Calculated properties

At the r2SCAN+rVV10 level, Fr2AuCl4 (space group P4/mmm) shows a largest sphere-integrated spin magnetisation of 0.43 μB. At the r2SCAN+U+rVV10 level, VI3 (space group C2/c, monoclinic) shows an energy above the ground-state hull of 30 meV per atom, a density of 4.99 g/cm³ and a SOC-corrected formation energy of -0.540 eV atom⁻¹. In the lab, VI3 (phase not stated) shows a density of 5.14 g/cm³ (293 K, pycnometry) and a formation enthalpy of -64.7 kcal/mol (298 K). According to HSE06 hybrid DFT, ScZrS (space group P4/nmm) has a magnitude of the largest Zr magnetic moment within atomic spheres of 0.27 μB. At the PET-OMat-S (machine-learned potential) level, Hf3Zr3PtSb2 (space group P-62m, hexagonal) shows a min. optical phonon freq. at Γ (imag. as negative) of 80.43 cm-1. At the PBEsol+U+SOC level, LaFeCoP2 (space group I-4m2, tetragonal) shows a DOS within ~0.2 eV of EF of 0.510 states/eV per atom. At the r2SCAN + SOC level, p-type transport in BaCdPF (space group P4/nmm, tetragonal) shows a thermopower at 900 K for a doping level of 1e+18 cm⁻³ of 704 μV/K, a thermopower at 900 K for a doping level of 1e+19 cm⁻³ of 506 μV/K, a thermopower at 900 K for a doping level of 1e+20 cm⁻³ of 308 μV/K and a thermopower at 900 K for a doping level of 1e+21 cm⁻³ of 114 μV/K. According to r2SCAN+rVV10, Ca6PtP2 (space group P-62m, hexagonal) has a real part ε1 of the complex permittivity for 633 nm light of 1.4 and an Im(ε) at 633 nm of 10. According to r2SCAN + SOC, electrons in Ti3Ni4Bi2Sb2 (space group I-42m) (remark: The undoped crystal's own electrons and holes change the coefficient by 10 μV/K or more up to 10¹⁹ per cm³ at 600 K and up to 10²⁰ at 900 K, and the second set's often at heavier doping and lower temperature too. Those values hang on the gap, and on giving electrons and holes the same relaxation time. HSE06 gives these bands a gap of 0.63 eV) has a peak thermoelectric power factor per relaxation time at 300 K for a thermopower magnitude of 100 μV/K or more of 13 ×10¹⁰ W/(m K² s). At the r2SCAN+D3(BJ) level, Sr2HfS4 (space group Pbam, orthorhombic) (+0.5% uniaxial strain along [010]) shows a calculated Eg (direct) of 1.885 eV. According to the Boltzmann equation for a metal (r2SCAN, scaled by Ziman's formula, with PBEsol's spin-orbit correction), MgPtGa4 (space group Cmcm, orthorhombic) has a phonon-limited electrical resistivity at 77 K from the Ziman formula of 7.35 μΩ-cm. At the r2SCAN+rVV10 level, ordered GeSe0.5S0.5 (space group Pmc2_1, orthorhombic) (at 600 K) shows a median group velocity of heat-carrying phonons along the direction of lowest thermal conductivity of 1.4 km/s and a median τph (heat carriers, lowest-κ direction) of 15 ps. At the r2SCAN meta-GGA level, TaNb2Ru5 (space group Pbam) shows a reflectivity for light of wavelength 450 nm of 61 %, a reflectivity for light of wavelength 550 nm of 59 %, a reflectivity for light of wavelength 633 nm of 57 % and a reflectivity for light of wavelength 650 nm of 57 %. At the r2SCAN+rVV10 level, a Co(0001)/NaF(001) (rock salt structure) stack shows an interfacial spacing d of 2.49 Å. At the r2SCAN+rVV10 with HSE06 band edges level, a zirconium-on-yttrium substitution (Zr_Y) in CsYCdSe3 (space group Cmcm, orthorhombic) (in the growth that favours it most) shows a formation energy with the Fermi level at midgap of 0.49 eV. According to r2SCAN meta-GGA, ScMnSi (space group P-62m, hexagonal) has a pressure coefficient of the highest-frequency mode of 6.0 cm-1/GPa, a −d ln ω_max/d ln V of 1.59, a minimum of −∂ln ωi/∂ln V over modes with ωi ≥ 50 cm-1 of 0.9 and a K of 97 GPa. At the HISS level, Cu2Si (space group Fm-3m, cubic) shows a V/N of 14.0 A^3/atom.